r²SCAN+rVV10 run on Cu2 Mg1 S5 Y2 [C2/c] finished: magnetic moment = 0.00 μB per formula unit
WC run on Co1 Fe3 Ni1 Pt1 [P4mm] (remark: another spin order may be lower) finished: magnetic moment = 10.78 μB per formula unit
r2SCAN run on Mg2Al2O5 [P-3m1] finished: magnetic moment = 0.00 μB per formula unit
r²SCANh run on Ba2Sr2Ta2O9 [P-3m1] finished: magnetic moment = 0.00 μB per formula unit
PBEsol run on Al2 Bi1 O6 V1 [R3] (remark: another spin order may be lower) finished: magnetic moment = 2.0 μB per formula unit
PBE run on CaO·H2O [Pnma] finished: magnetic moment = 0.00 μB per formula unit
PBE+U run on GdNi9Ge4 [I4/mcm] (remark: another spin order may be lower) finished: magnetic moment = 7.27 μB per formula unit
r²SCAN+rVV10 run on Bi17Te2 [R-3m] finished: magnetic moment = 0.00 μB per formula unit
r²SCAN+rVV10 run on Hg2 I1 Na1 O2 [P6_222] finished: magnetic moment = 0.00 μB per formula unit
r2SCAN run on Na2Mn2CrS6 [C2/m] finished: magnetic moment = 10.00 μB per formula unit
r2SCAN run on Ag2 Ga1 Mn1 Te4 [Pmn2_1] finished: magnetic moment = 4.01 μB per formula unit
v2-sregTM run on Ir2 Mg1 Mn1 [R-3m] finished: magnetic moment = 0.00 μB per formula unit
r2SCAN run on Cs1 S6 Ta1 Ti2 [P-6c2] finished: magnetic moment = 0.00 μB per formula unit
r2SCAN run on Sc2InAl [Fm-3m] finished: magnetic moment = 0.00 μB per formula unit
r²SCAN+rVV10 run on Cs2 I3 [P-3m1] finished: magnetic moment = 0.00 μB per formula unit
PBE+U run on Cu2 F9 Mn1 Rb3 [P4/mmm] (remark: another spin order may be lower) finished: magnetic moment = 3.0 μB per formula unit
r²SCAN+rVV10 run on LiGa(CO3)2·10H2O [P-1] finished: magnetic moment = 0.00 μB per formula unit
r²SCAN+rVV10 run on Sc2 Te4 V1 [Cm] finished: magnetic moment = 0.00 μB per formula unit
HSE06+D3 run on As2 Ca2 Cd1 [Cmc2_1] finished: magnetic moment = 0.00 μB per formula unit
r2SCAN run on Ag5 Ba6 [Immm] finished: magnetic moment = 0.00 μB per formula unit
HSE06 run on Ge1 Te4 Zn2 [I-42m] finished: magnetic moment = 0.00 μB per formula unit
r²SCANh run on Cd8 Cr1 Hg3 Te12 [P1] finished: magnetic moment = 4.00 μB per formula unit
PBE+U run on corundum-type V2O3 (remark: in its own antiferromagnetic order) finished: magnetic moment = 0.00 μB per formula unit
r2SCAN run on MnAl3Ge [Pmm2] finished: magnetic moment = 0.00 μB per formula unit